Calculated properties

Within HSE06 with spin-orbit coupling where it matters, averaged at 300 K, over all directions, Ag2MgSn2Cl8 (C2) is found to have a mean hole mass in HSE06 of 4.47 mₑ.
Within HSE06 with spin-orbit coupling where it matters, averaged at 300 K, tetragonal Ba₂YCu₃O₆ (carriers: holes) (remark: without spin-orbit coupling) is found to have a mean hole mass in HSE06 of 2.37 mₑ.
cubic aluminum nitride (F4̄3m, No. 216) was studied in HSE06 with spin-orbit coupling where it matters, averaged at 300 K, over all directions, where its mean hole mass in HSE06 equals 1.40 mₑ.
Within HSE06 with spin-orbit coupling where it matters, averaged at 300 K, over all directions, Zn₂SnSiN₄ (Pmn2₁, No. 31) is found to have a mean hole mass in HSE06 of 1.16 mₑ.
ordered AlAs₀.₇₅P₀.₂₅ (I4̄2m, No. 121) was studied in HSE06 with spin-orbit coupling where it matters, averaged at 300 K, over all directions, where its mean hole mass in HSE06 equals 0.60 mₑ.
tetragonal TlInTe2 (I4/mcm) was studied in HSE06 with spin-orbit coupling where it matters, averaged at 300 K, over all directions, where its mean hole mass in HSE06 equals 0.48 mₑ.